Computed values

DFT-r2SCAN predicts that orthorhombic Al4Pd2YCa (Amm2) has a second-order elastic constant C11 of 129 GPa, a second-order elastic constant C12 of 79.4 GPa, a second-order elastic constant C13 of 37.0 GPa, a second-order elastic constant C22 of 164 GPa, a second-order elastic constant C23 of 62.2 GPa and a second-order elastic constant C33 of 95.7 GPa. DFT-r2SCAN gives tetragonal AuRbC2 (P4/mmm) a second-order elastic constant C11 of 26.3 GPa, a second-order elastic constant C12 of 15.3 GPa, a second-order elastic constant C13 of 0.5 GPa, a second-order elastic constant C33 of 390 GPa, a second-order elastic constant C44 of 1.0 GPa and a second-order elastic constant C66 of 15.6 GPa. DFT-r2SCAN predicts that tetragonal PdTiLa2As2O2 (P-4m2) has a second-order elastic constant C11 of 167 GPa, a second-order elastic constant C12 of 61.8 GPa, a second-order elastic constant C13 of 61.0 GPa, a second-order elastic constant C33 of 105 GPa, a second-order elastic constant C44 of 32.9 GPa and a second-order elastic constant C66 of 59.7 GPa. DFT-r2SCAN gives monoclinic ZnMg11Ca (C2/m) a second-order elastic constant C44 of 34.0 GPa, a second-order elastic constant C55 of 24.1 GPa, a second-order elastic constant C66 of 23.4 GPa, a second-order elastic constant C15 of 0.0 GPa, a second-order elastic constant C25 of -3.6 GPa and a second-order elastic constant C35 of 0.4 GPa. DFT-r2SCAN predicts that rhombohedral ZnNi4Ti3 (R-3m) has a second-order elastic constant C11 of 264 GPa, a second-order elastic constant C12 of 138 GPa, a second-order elastic constant C13 of 118 GPa, a second-order elastic constant C33 of 263 GPa, a second-order elastic constant C44 of 40.1 GPa and a second-order elastic constant C14 of -5.8 GPa. DFT-r2SCAN predicts that monoclinic Pr3Si2S8Br (C2/c) has a second-order elastic constant C44 of 31.7 GPa, a second-order elastic constant C55 of 14.3 GPa, a second-order elastic constant C66 of 21.9 GPa, a second-order elastic constant C15 of 1.9 GPa, a second-order elastic constant C25 of -7.3 GPa and a second-order elastic constant C35 of -14.9 GPa. DFT-r2SCAN predicts that orthorhombic PtBa2H6 (Cmce) has a second-order elastic constant C11 of 60.6 GPa, a second-order elastic constant C12 of 25.7 GPa, a second-order elastic constant C13 of 25.7 GPa, a second-order elastic constant C22 of 63.2 GPa, a second-order elastic constant C23 of 30.8 GPa and a second-order elastic constant C33 of 63.2 GPa. DFT-r2SCAN predicts that monoclinic AuLa2C2 (C2/c) (remark: elastically unstable) has a second-order elastic constant C46 of -18.6 GPa.